Within r2SCAN meta-GGA, MoOs3 [P63/mmc] is found to have a unit-cell volume of 115.0 Å³, a number of atoms in the cell of 8 and a volume per atom of 14.37 Å³. ScGa2AlO6 [P-6m2] was studied in MACE-MPA-0 (machine-learned potential), where its unit-cell volume (Z = 1) equals 109.1 Å³. Within HSE06+D3(BJ), orthorhombic Au1 F4 Rh1 [Cmmm, orthorhombic] is found to have a unit-cell volume (12 atoms) of 185.8 Å³. rhombohedral Cu1 Pt3 Si6 [R-3m, rhombohedral] was studied in r2SCAN meta-GGA, where its unit-cell volume (hexagonal axes) equals 472.6 Å³, its number of formula units Z equals 3 and its volume per atom equals 15.75 Å³. tetragonal Bi1 Ge1 Sb1 Se4 [I-4m2, tetragonal] was studied in PET-MAD-S 1.6 (machine-learned potential), where its unit-cell volume equals 380.8 Å³, its number of atoms in the cell equals 14 and its volume per atom equals 27.20 Å³. orthorhombic Ge9 Si1 [Imm2, orthorhombic] was studied in DFT-LDA, where its unit-cell volume equals 445.9 Å³ and its number of formula units Z equals 2. Within r2SCAN meta-GGA, tetragonal Ga1 Lu4 Mg3 [P4/mmm, tetragonal] is found to have a unit-cell volume of 194.6 Å³ and a number of atoms in the cell of 8. In2Al2SSe3 [P3m1] was studied in PBE+D3(BJ), where its unit-cell volume equals 205.8 Å³ and its number of formula units Z equals 1. MnP-type NiSi [Pnma] was studied in HISS, where its unit-cell volume equals 92.85 Å³ and its number of atoms in the cell equals 8. Hf2ZrGe3N8 [P1] was studied in MACE-MPA-0 (machine-learned potential), where its unit-cell volume equals 178.2 Å³, its number of atoms in the cell equals 14 and its volume per atom equals 12.73 Å³. monoclinic K1 O2 Sb1 [C2/c, monoclinic] was studied in SevenNet-l3i5+D3(BJ) (machine-learned potential) (remark: doubtful: it relaxed to a cell whose proportions differ from the given one's by over 8%), where its unit-cell volume equals 295.4 Å³ and its number of formula units Z equals 4. Within r²SCAN+rVV10, orthorhombic Sn1 Sr2 Te4 [Ama2, orthorhombic] is found to have a unit-cell volume (Z = 4) of 1033 Å³. monoclinic Mg10 Ni3 O16 [C2/m, monoclinic] was studied in r²SCAN+U, where its unit-cell volume (Z = 4) equals 1138 Å³. Within HSE06+D3, NaAlSn3 [Pnma] is found to have a unit-cell volume of 541.8 Å³, a number of formula units Z of 4 and a volume per atom of 27.09 Å³. Within PET-OMAD-S (machine-learned potential), tetragonal Lu1 Mo5 [P4/mmm, tetragonal] is found to have a unit-cell volume of 99.37 Å³, a number of atoms in the cell of 6 and a volume per atom of 16.56 Å³. Within r2SCAN meta-GGA, tetragonal Al3 As2 Li1 Se2 [P-4m2, tetragonal] is found to have a unit-cell volume (8 atoms) of 183.8 Å³ and a volume per atom of 22.97 Å³.